| Compound | Space group | Case | Functional | Result |
|---|---|---|---|---|
| Ga6Co3Fe3Zr | P-1 | - | r2SCAN | bulk modulus 139 GPa |
| Hg3GeO4 | P1 | - | HSE06+BSE | refractive index at 589 nm with excitons 2.731 |
| AgPd3K2 | R-3m | - | r2SCAN | volume 20.8 Å³ per atom |
| SrGeO4H2 | I-42d | mobile electrons | HSE06 + spin-orbit coupling | Seebeck coefficient at 900 K (doping 1e+18 per cm³) -526 μV/K; Seebeck coefficient at 900 K (doping 1e+19 per cm³) -330 μV/K; Seebeck coefficient at 900 K (doping 1e+20 per cm³) -150 μV/K |